Within r2SCAN+U, the (001) surface of Cu2NiSiO5 (C2/m) is found to have a surface energy of 0.8 J/m².

Within r2SCAN, Li3BiO4 (P2/c) (no spin) is found to have a formation energy of -1.7 eV per atom.

Within r2SCAN, Na₂SnO₃ (C2/c) is found to have an elastic constant (C46) of 2.2 GPa.

Within r2SCAN, SrAu₅Al₃ (Cmcm) is found to have a resistivity times mean free path along worst axis of 22.5 ×10⁻¹⁶ Ω m².